r²SCAN gives BaIn3Ga (I4mm) a free-carrier plasma energy without interband screening of 3.96 eV, a minimum principal-axis bare plasma energy ħω_p,min of 2.70 eV, a lowest plasmon frequency of 10.92 eV, a −Re(ε)/Im(ε) at a wavelength of 633 nm of 0.02, an αs (opaque sample) of 37 % and a fraction of daylight transmitted by a 10-nm-thick film of 15 %.
r²SCAN predicts that Mg2Au4ZnIn (R-3m) has a free-carrier plasma energy without interband screening of 8.12 eV, a minimum principal-axis bare plasma energy ħω_p,min of 7.96 eV, a −Re(ε)/Im(ε) at a wavelength of 633 nm of 0.98, an αs (opaque sample) of 18 %, a fraction of daylight transmitted by a 10-nm-thick film of 17 % and a width of the photon-energy range with hyperbolic dispersion of 0.00 eV.
r²SCAN predicts that Y2Pt3AgAl4 (P-4m2) has a free-carrier plasma energy without interband screening of 4.71 eV, a minimum principal-axis bare plasma energy ħω_p,min of 3.09 eV, a lowest plasmon frequency of 14.72 eV, a −Re(ε)/Im(ε) at a wavelength of 633 nm of 0.73, an αs (opaque sample) of 34 % and a fraction of daylight transmitted by a 10-nm-thick film of 36 %.
r2SCAN+rVV10 gives SrLa2YSe4 (P2/m, #10) a free-carrier plasma energy without interband screening of 4.20 eV, a minimum principal-axis bare plasma energy ħω_p,min of 4.04 eV, a lowest plasmon frequency of 11.43 eV, a −Re(ε)/Im(ε) at a wavelength of 633 nm of 0.19, an αs (opaque sample) of 48 % and a fraction of daylight transmitted by a 10-nm-thick film of 76 %.
r²SCAN gives Ni3Cu2Zn4 (C2/m, #12) a free-carrier plasma energy without interband screening of 6.12 eV, a minimum principal-axis bare plasma energy ħω_p,min of 5.43 eV, a lowest plasmon frequency of 11.41 eV, a −Re(ε)/Im(ε) at a wavelength of 633 nm of 0.62, an αs (opaque sample) of 32 % and a fraction of daylight transmitted by a 10-nm-thick film of 34 %.
r²SCAN gives ZrRhPtGa (I-4m2, #119) a free-carrier plasma energy without interband screening of 2.49 eV, a minimum principal-axis bare plasma energy ħω_p,min of 1.90 eV, a lowest plasmon frequency of 14.39 eV, an αs (opaque sample) of 46 %, a fraction of daylight transmitted by a 10-nm-thick film of 16 % and a width of the photon-energy range with hyperbolic dispersion of 0.00 eV.
r²SCAN gives Y2Pd3AgSn4 (P-4m2) a free-carrier plasma energy without interband screening of 5.03 eV, a minimum principal-axis bare plasma energy ħω_p,min of 4.71 eV, a lowest plasmon frequency of 13.09 eV, a −Re(ε)/Im(ε) at a wavelength of 633 nm of 0.38, an αs (opaque sample) of 41 % and a fraction of daylight transmitted by a 10-nm-thick film of 35 %.
r²SCAN predicts that CaRu4P12 (Im-3, #204) has a free-carrier plasma energy without interband screening of 1.87 eV, a lowest plasmon frequency of 21.77 eV, an αs (opaque sample) of 61 %, a fraction of daylight transmitted by a 10-nm-thick film of 40 % and an average interband ε₂ between 800 and 2500 nm of 14.
r²SCAN gives Cu3Au4Zn2 (C2/m, #12) a free-carrier plasma energy without interband screening of 7.72 eV, a minimum principal-axis bare plasma energy ħω_p,min of 7.04 eV, a −Re(ε)/Im(ε) at a wavelength of 633 nm of 3.7, an αs (opaque sample) of 20 %, a fraction of daylight transmitted by a 10-nm-thick film of 49 % and a width of the photon-energy range with hyperbolic dispersion of 0.00 eV.
r²SCAN gives Y3Ga4Al2 (C2/m, #12) a free-carrier plasma energy without interband screening of 4.29 eV, a minimum principal-axis bare plasma energy ħω_p,min of 3.77 eV, a lowest plasmon frequency of 13.98 eV, an αs (opaque sample) of 49 %, a fraction of daylight transmitted by a 10-nm-thick film of 27 % and a width of the photon-energy range with hyperbolic dispersion of 0.00 eV.
r²SCAN gives YNi2Ga2 (I4/mmm, #139) a free-carrier plasma energy without interband screening of 5.92 eV, a minimum principal-axis bare plasma energy ħω_p,min of 4.49 eV, a lowest plasmon frequency of 13.96 eV, a −Re(ε)/Im(ε) at a wavelength of 633 nm of 0.72, an αs (opaque sample) of 35 % and a fraction of daylight transmitted by a 10-nm-thick film of 35 %.
r²SCAN predicts that MgCuGa5 (P4/mmm) has a free-carrier plasma energy without interband screening of 8.51 eV, a lowest plasmon frequency of 13.94 eV, a −Re(ε)/Im(ε) at a wavelength of 633 nm of 1.0, an αs (opaque sample) of 17 %, a fraction of daylight transmitted by a 10-nm-thick film of 11 % and a width of the photon-energy range with hyperbolic dispersion of 0.00 eV.
r2SCAN+rVV10 predicts that La6SeBr8 (R-3, #148) has a free-carrier plasma energy without interband screening of 3.10 eV, a minimum principal-axis bare plasma energy ħω_p,min of 0.27 eV, a lowest plasmon frequency of 3.22 eV, a width of the transparency window above the plasmon of 0.00 eV, an αs (opaque sample) of 52 % and a fraction of daylight transmitted by a 10-nm-thick film of 50 %.
r2SCAN+rVV10 gives SrLa2Bi9 (P4/mmm) a free-carrier plasma energy without interband screening of 5.54 eV, a minimum principal-axis bare plasma energy ħω_p,min of 4.93 eV, a lowest plasmon frequency of 13.34 eV, a −Re(ε)/Im(ε) at a wavelength of 633 nm of 0.79, an αs (opaque sample) of 28 % and a fraction of daylight transmitted by a 10-nm-thick film of 21 %.
r²SCAN gives ScZr6In (P-6m2) a free-carrier plasma energy without interband screening of 1.50 eV, a minimum principal-axis bare plasma energy ħω_p,min of 1.39 eV, a lowest plasmon frequency of 9.26 eV, a −Re(ε)/Im(ε) at a wavelength of 633 nm of 0.11, an αs (opaque sample) of 38 % and a fraction of daylight transmitted by a 10-nm-thick film of 20 %.
r²SCAN gives ordered Zr0.5Ti0.5Si (Pmn2_1, #31) a free-carrier plasma energy without interband screening of 2.58 eV, a lowest plasmon frequency of 18.45 eV, an αs (opaque sample) of 46 %, a fraction of daylight transmitted by a 10-nm-thick film of 26 %, a width of the photon-energy range with hyperbolic dispersion of 0.00 eV and an average interband ε₂ between 800 and 2500 nm of 40.
r2SCAN+rVV10 predicts that Y4Sb3Te (Pm-3m, #221) has a free-carrier plasma energy without interband screening of 3.43 eV, a lowest plasmon frequency of 15.22 eV, an αs (opaque sample) of 63 %, a fraction of daylight transmitted by a 10-nm-thick film of 41 % and an average interband ε₂ between 800 and 2500 nm of 4.5.
r²SCAN gives LaPt2Si2 (P4/nmm) a free-carrier plasma energy without interband screening of 4.60 eV, a minimum principal-axis bare plasma energy ħω_p,min of 2.46 eV, a lowest plasmon frequency of 16.37 eV, a −Re(ε)/Im(ε) at a wavelength of 633 nm of 0.04, an αs (opaque sample) of 44 % and a fraction of daylight transmitted by a 10-nm-thick film of 38 %.
r²SCAN predicts that Sc2CuAl9 (P4/mmm, #123) has a free-carrier plasma energy without interband screening of 4.76 eV, a minimum principal-axis bare plasma energy ħω_p,min of 3.66 eV, a lowest plasmon frequency of 15.63 eV, a −Re(ε)/Im(ε) at a wavelength of 633 nm of 0.34, an αs (opaque sample) of 32 % and a fraction of daylight transmitted by a 10-nm-thick film of 12 %.
r²SCAN predicts that Ca2Au3Ga4Sn (P-4m2, #115) has a free-carrier plasma energy without interband screening of 5.38 eV, a minimum principal-axis bare plasma energy ħω_p,min of 4.44 eV, a lowest plasmon frequency of 12.60 eV, a −Re(ε)/Im(ε) at a wavelength of 633 nm of 0.15, an αs (opaque sample) of 35 % and a fraction of daylight transmitted by a 10-nm-thick film of 24 %.
r²SCAN gives YCuP (P-6m2, #187) a free-carrier plasma energy without interband screening of 3.94 eV, a minimum principal-axis bare plasma energy ħω_p,min of 3.82 eV, a lowest plasmon frequency of 0.97 eV, an interband transition threshold of 1.28 eV, a width of the transparency window above the plasmon of 0.30 eV and an αs (opaque sample) of 56 %.
r²SCAN predicts that TaPt9Sn2 (P4/mmm) has a free-carrier plasma energy without interband screening of 2.34 eV, a minimum principal-axis bare plasma energy ħω_p,min of 2.07 eV, a lowest plasmon frequency of 23.07 eV, an αs (opaque sample) of 43 %, a fraction of daylight transmitted by a 10-nm-thick film of 11 % and a width of the photon-energy range with hyperbolic dispersion of 0.00 eV.
r²SCAN predicts that Ba2Ru4Ge3As (Amm2, #38) has a free-carrier plasma energy without interband screening of 2.87 eV, a minimum principal-axis bare plasma energy ħω_p,min of 2.47 eV, a lowest plasmon frequency of 12.28 eV, an αs (opaque sample) of 56 %, a fraction of daylight transmitted by a 10-nm-thick film of 33 % and a width of the photon-energy range with hyperbolic dispersion of 0.00 eV.
r²SCAN gives Ca3Ni6PtB2 (R-3m) a free-carrier plasma energy without interband screening of 2.26 eV, a minimum principal-axis bare plasma energy ħω_p,min of 1.88 eV, a lowest plasmon frequency of 9.51 eV, a −Re(ε)/Im(ε) at a wavelength of 633 nm of 0.37, an αs (opaque sample) of 40 % and a fraction of daylight transmitted by a 10-nm-thick film of 30 %.
r²SCAN gives SrPdSn6 (Amm2, #38) a free-carrier plasma energy without interband screening of 4.92 eV, a minimum principal-axis bare plasma energy ħω_p,min of 3.91 eV, a lowest plasmon frequency of 13.02 eV, a −Re(ε)/Im(ε) at a wavelength of 633 nm of 0.58, an αs (opaque sample) of 28 % and a fraction of daylight transmitted by a 10-nm-thick film of 17 %.
r²SCAN predicts that Sc4Pd2Zn5 (P2/m, #10) has a free-carrier plasma energy without interband screening of 3.58 eV, a minimum principal-axis bare plasma energy ħω_p,min of 2.96 eV, a lowest plasmon frequency of 12.36 eV, a −Re(ε)/Im(ε) at a wavelength of 633 nm of 0.74, an αs (opaque sample) of 35 % and a fraction of daylight transmitted by a 10-nm-thick film of 36 %.
r²SCAN predicts that WPt3 (Pmmn, #59) has a free-carrier plasma energy without interband screening of 3.91 eV, a minimum principal-axis bare plasma energy ħω_p,min of 2.10 eV, an αs (opaque sample) of 39 %, a fraction of daylight transmitted by a 10-nm-thick film of 10 %, a width of the photon-energy range with hyperbolic dispersion of 0.08 eV and an average interband ε₂ between 800 and 2500 nm of 37.
r2SCAN+rVV10 gives CsAgPb2Cl7 (I-4m2, #119) a free-carrier plasma energy without interband screening of 2.09 eV, a minimum principal-axis bare plasma energy ħω_p,min of 0.17 eV, a lowest plasmon frequency of 1.25 eV, a width of the transparency window above the plasmon of 0.77 eV, an αs (opaque sample) of 80 % and a fraction of daylight transmitted by a 10-nm-thick film of 88 %.
r²SCAN predicts that Zr3IrCu2 (Cmmm, #65) has a free-carrier plasma energy without interband screening of 4.11 eV, a minimum principal-axis bare plasma energy ħω_p,min of 3.17 eV, a lowest plasmon frequency of 13.69 eV, a −Re(ε)/Im(ε) at a wavelength of 633 nm of 0.47, an αs (opaque sample) of 39 % and a fraction of daylight transmitted by a 10-nm-thick film of 32 %.
r²SCAN predicts that Sr2Pt4Zn3In (P-4m2, #115) has a free-carrier plasma energy without interband screening of 4.32 eV, a minimum principal-axis bare plasma energy ħω_p,min of 3.58 eV, a lowest plasmon frequency of 10.72 eV, a −Re(ε)/Im(ε) at a wavelength of 633 nm of 0.58, an αs (opaque sample) of 35 % and a fraction of daylight transmitted by a 10-nm-thick film of 31 %.
r²SCAN gives TaVGe (P4/nmm, #129) a free-carrier plasma energy without interband screening of 3.53 eV, a minimum principal-axis bare plasma energy ħω_p,min of 3.42 eV, a lowest plasmon frequency of 20.46 eV, an αs (opaque sample) of 42 %, a fraction of daylight transmitted by a 10-nm-thick film of 18 % and a width of the photon-energy range with hyperbolic dispersion of 0.00 eV.
r²SCAN gives Rh3SnBi2 (Cmcm, #63) a free-carrier plasma energy without interband screening of 5.34 eV, a minimum principal-axis bare plasma energy ħω_p,min of 4.62 eV, a lowest plasmon frequency of 15.78 eV, a −Re(ε)/Im(ε) at a wavelength of 633 nm of 0.48, an αs (opaque sample) of 38 % and a fraction of daylight transmitted by a 10-nm-thick film of 36 %.